Task: estimate the r2SCAN+rVV10 result for MnGeS3 [C2, #5].
Answer: volume of the conventional unit cell 889.6 Å³, number of atoms in the cell 40 and volume per atom 22.24 Å³

Task: estimate the r2SCAN result for Cr2ZrN4 [Pbcn].
Answer: volume of the conventional unit cell (Z = 4) 275.0 Å³